DFT results

- Fe4MgMnO8 (space group F-43m, #216): DFT-r2SCAN (remark: another spin order may be lower) net moment per formula unit 14.99 μB